DFT results

RbSn₄S₈ [No. 12], T/K = 600 by r2SCAN+rVV10 (remark: metallic, and in good metals electrons carry most of the heat; the lattice part leaves out scattering by electrons, so may be too high) -> lattice contribution to the thermal conductivity along a within one grain of size 100 nm 1.4 W/mK, κL along b in a single 100 nm grain 1.5 W/mK, lattice thermal conductivity along the c axis within a single 100 nm grain 0.65 W/mK
EuMnSbF [No. 129], T/K = 300 by r2SCAN -> lattice contribution to the thermal conductivity along a within one grain of size 100 nm 3.1 W/mK, κL along b in a single 100 nm grain 3.1 W/mK, lattice thermal conductivity along the c axis within a single 100 nm grain 2.1 W/mK